Computed values

Crystal; Symmetry; Method; Result
Mg3SeTe2; #164; GGA-PBEsol; cell volume V (6 atoms) 143.2 Å³
Ti6Ga2C; #225; r²SCAN; volume of the conventional unit cell (36 atoms) 546.1 Å³